Calculated properties

crystal & space group & system & method & remark & result & experiment \\
\hline
1T-MnSe₂ & - & - & r²SCAN & - & DOS within ~0.2 eV of EF 0.288 states/eV per atom; average Fermi velocity 4.464 10⁵ m/s; spin polarization near the Fermi level 79.84 %; max. atomic spin moment ms 3.434 μ_B & MnSe2 (cubic, Pa-3): ordered moment = 5 μB (for Mn, 4.2 K) \\
YGe3 & Cmcm & - & r2SCAN+D3(BJ)-ATM & - & DOS within ~0.2 eV of EF 0.289 states/eV per atom & - \\
Ga₂AlN₂P & P3m1 & +2% biaxial strain in the (11-20) plane, other dimensions held & mTASK & - & DOS within ~0.2 eV of EF 0.043 states/eV per atom & - \\
TaNbW6 & P4/mmm & +2% biaxial strain in the (001) plane & r²SCAN & doubtful: the k-mesh, or the interpolation on it, may be too coarse & DOS within ~0.2 eV of EF 0.361 states/eV per atom & - \\
VPtS₂Se₂ & C2/m & sheet, 1 layer & rVV10 & - & DOS within ~0.2 eV of EF 0.333 states/eV per atom; spin polarization near the Fermi level 56.59 %; max. atomic spin moment ms 1.033 μ_B & - \\
Hf2S3Te & C2/m & sheet, 3 layers & rVV10 & - & DOS within ~0.2 eV of EF 0.094 states/eV per atom & - \\
CuInGa₃ & P2₁/m & - & r2SCAN+SOC & - & DOS within ~0.2 eV of EF 0.299 states/eV per atom & - \\
Ta₂Nb₂CN & Imm2 & - & r2SCAN+SOC & - & DOS within ~0.2 eV of EF 0.718 states/eV per atom & - \\
Hf2Rh2In & P4/mbm & (100) surface, 7.5 Å film & r²SCAN & doubtful & DOS within ~0.2 eV of EF 0.705 states/eV per atom & - \\
Sc₂Ti₂BiSb & I4mm & - & GGA-PBEsol & - & DOS within ~0.2 eV of EF 1.108 states/eV per atom & - \\
SnZn4O5 & Immm & - & LDA & - & DOS within ~0.2 eV of EF 0.062 states/eV per atom & - \\
La₄PdPS₂ & P2/m & - & r2SCAN+D3(BJ) & - & DOS within ~0.2 eV of EF 0.580 states/eV per atom & - \\
CaLaGa4 & F-43m & - & LDA & - & DOS within ~0.2 eV of EF 0.562 states/eV per atom & - \\
Ti₂Cu₃ & I4/mmm & -1% biaxial strain in the (001) plane & r²SCAN & - & DOS within ~0.2 eV of EF 0.539 states/eV per atom; spin polarization near the Fermi level -19.18 %; max. atomic spin moment ms 0.526 μ_B & - \\
La₂AuGe & Fm3̄m & (110) surface plane, 7.9 Å film & r2SCAN+SOC & - & DOS within ~0.2 eV of EF 0.890 states/eV per atom & - \\
TiMo2SiC4 & P3m1 & - & vdW-DF-C09 & - & DOS within ~0.2 eV of EF 0.255 states/eV per atom & - \\